First-principles data

ErMgNi intermetallic [P-62m, No. 189]; DFT (r2SCAN); unit cell volume 174.1 Å³; number of formula units Z 3
LaNbO4 [Cmc21]; DFT-PBEsol; conventional cell volume (Z = 4) 322.5 Å³